1. V2Os3Si2 [R3m]: r²SCAN interband ε2 (3 eV) 28, interband ε2 (5 eV) 14
2. hexagonal Cu$_2$Ge [P$\bar{6}$2m]: r²SCAN interband ε2 (3 eV) 16, interband ε2 (5 eV) 7.8